TiCo (space group P4/nmm) was studied in SevenNet-0 (machine-learned potential), where its volume of the unit cell equals 53.56 Å³, its number of formula units Z equals 2 and its volume per atom equals 13.39 Å³.

Ti6Nb3FeIr2 (space group Cmmm) was studied in PBEsol, where its cell volume (24 atoms) equals 366.8 Å³.